Computed values

Within HSE06, BaPtO3 (barium platinum oxide) [Cmcm] (fixed SrPtO3 cell) is found to have a calculated band gap Eg of 2.56 eV. Within r²SCAN, Sc2Hf4Sn3N3 (scandium hafnium tin nitride) [C2/c] is found to have a density of states at the Fermi level with spin-orbit coupling of 0.35 per eV per atom. Within r2SCAN+U, Ba3ScTi2O8 (barium scandium titanium oxide) [P-3m1] is found to have a resistivity × MFP, worst axis of 168 ×10⁻¹⁶ Ω m² and a current spin polarisation P of 100 %. Within HSE06, the V-Rh-Pt compound VRh2Pt [Ama2] is found to have an atomic volume of 13.6 A^3/atom. Tl5MnCl8 (thallium manganese chloride) [Cmmm] was studied in r2SCAN+U+rVV10, where its atomic volume equals 34.8 A^3/atom. Vacancy-mediated strontium self-diffusion in Sr2Al6O11 (strontium aluminum oxide) [Pnnm] (ion charge: 2, path: the easiest) was studied in HSE06 on a learned potential's paths, where its migration energy barrier equals 1.96 eV. Within r2SCAN+rVV10, the Sr-Pd-Bi compound SrPd2Bi2 [P21/m] is found to have an atomic volume of 25.1 A^3/atom. Be2Te7Cl6 [Pnnm] was studied in HSE06, where its calculated band gap Eg equals 1.80 eV. the Sr-Pd-In compound SrPdIn2 [Cmcm] was studied in r2SCAN, from the Fermi surface, where its direction-averaged plasma frequency equals 4.29 eV. Within r2SCAN+U, PuBrCl2 [Cc] is found to have a convex hull distance ΔE_hull of 52 meV atom⁻¹ and a crystal density of 4.72 g/cc. WBeB [P63/mmc] was studied in r²SCAN, where its crystal density equals 12.22 g/cc, its E_hull (compound itself excluded from the hull) equals 60 meV atom⁻¹, its cohesive energy of the solid equals 6.27 eV/atom and its total density of states (TDOS) at EF equals 0.26 per eV per atom. Tl3Cu2ZnF9 (thallium copper zinc fluoride) [P-3m1] was studied in r²SCAN, where its density of states at the Fermi level with spin-orbit coupling equals 0.11 per eV per atom.